With EAM (force field), we obtain for ordered W₂.₅Mo₀.₅Ni (space group P4̄m2) a cell volume (8 atoms) of 123.8 Å³.
With DFT (PBE), we obtain for PtCu2 (space group P-3m1) a cell volume of 40.32 Å³ and a number of formula units Z of 1.
With SOGGA, we obtain for AgKPo (space group P4/nmm) a cell volume (Z = 2) of 186.2 Å³ and a volume per atom of 31.03 Å³.
Calculations on In₂CuO₄ (space group Fd3̄m) with DFT (PBEsol) yield a cell volume of 707.9 Å³, a number of atoms in the cell of 56 and a volume per atom of 12.64 Å³.
Calculations on HgGa2Se2 (space group R-3m) with r2SCAN meta-GGA yield a cell volume (hexagonal axes, Z = 3) of 414.3 Å³.
With r2SCAN meta-GGA, we obtain for Ga₆PN₃Sb₂ (space group Cm) a cell volume (Z = 2) of 454.6 Å³.
With MACE-MPA-0 (machine-learned potential), we obtain for LaPd4Hg (space group F-43m) a cell volume of 462.0 Å³, a number of atoms in the cell of 24 and a volume per atom of 19.25 Å³.
With EAM (force field), we obtain for Co3Pt2Ni3 (space group R-3m) a cell volume (hexagonal axes) of 276.0 Å³ and a number of formula units Z of 3.
With DFT (PBEsol), we obtain for AlAg₂KF₆ (space group Fm3̄m) a cell volume (Z = 4) of 586.6 Å³.
With r2SCAN meta-GGA, we obtain for Zn₇Hf₆ (space group R3̄m) a cell volume (hexagonal axes) of 672.4 Å³, a number of atoms in the cell of 39 and a volume per atom of 17.24 Å³.
Calculations on Au (space group Im-3m) with PET-MAD-S 1.6 (machine-learned potential) yield a cell volume of 35.64 Å³, a number of atoms in the cell of 2 and a volume per atom of 17.82 Å³.
With r2SCAN+rVV10, we obtain for U₅K₈Cs₂O₂₀ (space group Pmmn) a cell volume (70 atoms) of 1270 Å³.
Calculations on TlLi₂AsSe₂S₂ (space group Fmm2) with r2SCAN meta-GGA yield a cell volume (32 atoms) of 771.2 Å³.
With DFT (PBE), we obtain for SiC (space group P3m1) a cell volume (Z = 3) of 65.43 Å³ and a volume per atom of 10.91 Å³.
With DFT (PBEsol), we obtain for Cd₄Mg₂TeSSe₄ (space group C2/m) a cell volume (24 atoms) of 530.0 Å³.
Calculations on LiHSbNbO₆ (space group R3) with SevenNet-l3i5+D3(BJ) (machine-learned potential) yield a cell volume (hexagonal axes) of 294.3 Å³ and a number of formula units Z of 3.
With r2SCAN+rVV10, we obtain for Y2Mn2Te5 (space group C2/m) a cell volume (Z = 4) of 1073 Å³.
With PET-OMat-S (machine-learned potential), we obtain for ε-FeSi-type nickel monosilicide a cell volume (8 atoms) of 91.42 Å³ and a volume per atom of 11.43 Å³.
Calculations on NpSr₃Na₂S₆ (space group C2/m) with r2SCAN+rVV10 yield a cell volume (Z = 2) of 595.7 Å³.
With MS-B86bl, we obtain for Ti2ZrC (space group C2/m) a cell volume (8 atoms) of 125.6 Å³ and a volume per atom of 15.70 Å³.
With SevenNet-0 (machine-learned potential), we obtain for In6NP5 (space group C222) a cell volume (24 atoms) of 584.4 Å³ and a volume per atom of 24.35 Å³.
With vdW-DF2, we obtain for Pd₄Mo (space group I4/m) a cell volume of 165.9 Å³ and a number of atoms in the cell of 10.
Calculations on PtMn₂Te₆ (space group P3̄1m) with r2SCAN+rVV10 yield a cell volume (Z = 1) of 235.3 Å³.
Calculations on Ru2Ni3Si5 (space group Cmmm) with r2SCAN meta-GGA yield a cell volume of 232.0 Å³, a number of atoms in the cell of 20 and a volume per atom of 11.60 Å³.
Calculations on Ti₆ZrHfN₈ (space group Fmmm) with SevenNet-0 (machine-learned potential) yield a cell volume of 656.7 Å³ and a number of formula units Z of 4.
With optB86b-vdW, we obtain for NbHfC (space group Cm) a cell volume (18 atoms) of 270.0 Å³.
With r2SCAN meta-GGA, we obtain for MgCo2B2 (space group I4/mmm) a cell volume of 96.27 Å³, a number of atoms in the cell of 10 and a volume per atom of 9.627 Å³.
With r2SCAN+rVV10, we obtain for Pb₃GeO₅ (space group P2₁) a cell volume (Z = 2) of 297.9 Å³.
Calculations on ZrIrZn5 (space group P4/mmm) with DFT (PBEsol) yield a cell volume of 114.6 Å³, a number of atoms in the cell of 7 and a volume per atom of 16.37 Å³.
Calculations on La3NbSb5 (space group P63/mcm) with r2SCAN+rVV10 yield a cell volume (18 atoms) of 497.5 Å³ and a volume per atom of 27.64 Å³.
Calculations on GaNi₂Mg (space group P6₃/mmc) with r2SCAN meta-GGA yield a cell volume of 110.3 Å³ and a number of atoms in the cell of 8.
Calculations on AlPd (space group Pnma) with r2SCAN meta-GGA yield a cell volume of 114.8 Å³, a number of formula units Z of 4 and a volume per atom of 14.35 Å³.